- Fd-3m Si(100) covered by Fm-3m NiO(100): r2SCAN+rVV10 with HSE06 band edges valence band offset (NiO relative to Si) -1.98 eV, conduction band offset (NiO relative to Si) 1.53 eV
- C2/c Li3TaO4(001) covered by C2/m Ga2O3(100): r2SCAN+rVV10 with HSE06 band edges valence band offset (Ga2O3 relative to Li3TaO4) 0.05 eV, conduction band offset (Ga2O3 relative to Li3TaO4) -1.94 eV
- Pnma GeSe(001) covered by I4/mmm Sr4As2O(001): r2SCAN+rVV10 with HSE06 band edges valence band offset (Sr4As2O relative to GeSe) 0.234 eV, conduction band offset (Sr4As2O relative to GeSe) 0.650 eV
- Cmcm InPO4(112) covered by P4/nmm NaMgAs(101): r2SCAN+rVV10 with HSE06 band edges valence band offset (NaMgAs relative to InPO4) 4.10 eV, conduction band offset (NaMgAs relative to InPO4) 1.32 eV